Calculated properties

Cs2PbZnF6 in Fm-3m
functional: HSE06
cell volume V (Z = 4): 743.2 Å³

Rb2Sb2STe2Se in P1
functional: GGA-PBEsol
cell volume V: 297.4 Å³
number of atoms in the cell: 8
volume per atom: 37.18 Å³

orthorhombic WMoS3Te in Imm2, #44
functional: MACE-MPA-0+D3(BJ) (machine-learned potential)
cell volume V: 468.9 Å³
number of formula units Z: 4

trigonal CoHfN2 in P3m1, #156
functional: r²SCAN
cell volume V: 46.44 Å³
number of formula units Z: 1

tetragonal ZnGeAs2 in P-4m2, #115
functional: PET-OMat-S (machine-learned potential)
cell volume V: 94.19 Å³
number of formula units Z: 1
volume per atom: 23.55 Å³

tetragonal NaMgP in P4/nmm, #129
functional: r²SCAN
cell volume V: 127.6 Å³
number of formula units Z: 2
volume per atom: 21.27 Å³

tetragonal Fe5B2Pb in I4/mcm, #140
functional: SevenNet-l3i5 (machine-learned potential)
cell volume V (32 atoms): 404.7 Å³

cubic Na2LiNiH6 in Fm-3m, #225
functional: LDA
cell volume V: 335.2 Å³
number of formula units Z: 4
volume per atom: 8.380 Å³

trigonal Hg3SbAsS3 in P3, #143
functional: r²SCAN+rVV10
cell volume V (8 atoms): 208.0 Å³

monoclinic BaMnAs2 in P2_1/m, #11
functional: r²SCAN
cell volume V: 616.1 Å³
number of formula units Z: 6

tetragonal Li4CuAlSe4 in P-42m, #111
functional: r²SCANh
cell volume V (Z = 1): 195.2 Å³

Ga6P4AsSb in P3m1
functional: r²SCAN
cell volume V (12 atoms): 264.0 Å³

rhombohedral LiIBr2 in R-3m, #166
functional: SevenNet-l3i5 (machine-learned potential)
cell volume V (hexagonal axes): 369.3 Å³
number of atoms in the cell: 12
volume per atom: 30.78 Å³

tetragonal Ta9Co8CuGa2Ge7 in I-4m2, #119
functional: r²SCAN
cell volume V: 824.0 Å³
number of atoms in the cell: 54
volume per atom: 15.26 Å³

triclinic BaPd2Pt6HgSi8 in P1, #1
functional: GGA-PBEsol
cell volume V: 320.4 Å³
number of formula units Z: 1
volume per atom: 17.80 Å³

orthorhombic Mn3Co5RuBi3 in Imm2, #44
functional: r²SCAN
cell volume V (Z = 2): 352.3 Å³

tetragonal Ta4Nb2MoW5 in I4mm, #107
functional: r²SCAN
cell volume V (24 atoms): 402.5 Å³

tetragonal ThMnSiO in P4/nmm, #129
functional: r²SCAN
cell volume V: 138.1 Å³
number of atoms in the cell: 8

tetragonal TiVNi in I4mm, #107
functional: LDA
cell volume V (6 atoms): 75.59 Å³

orthorhombic SnSiO4 in C222_1, #20
functional: SevenNet-l3i5+D3(BJ) (machine-learned potential)
cell volume V: 367.1 Å³
number of formula units Z: 4

HgScAsI2 in P3m1
functional: r²SCAN+rVV10
cell volume V (5 atoms): 161.7 Å³

zinc blende CdS
functional: r²SCAN
cell volume V (8 atoms): 203.7 Å³

Ag2Ga2STe3 in C2
functional: HSE06
cell volume V: 452.8 Å³
number of formula units Z: 2

hexagonal Ca2Hg2SiGe in P-6m2, #187
functional: PET-OMAD-S (machine-learned potential)
cell volume V (6 atoms): 137.4 Å³